sulvanite-type copper tantalum telluride
functional: DFT-HSE06
volume of the conventional unit cell: 218.7 Å³
number of formula units Z: 1

SnGeSi4 (No. 119)
functional: PET-OMAD-S (machine-learned potential)
unit cell volume (Z = 2): 270.2 Å³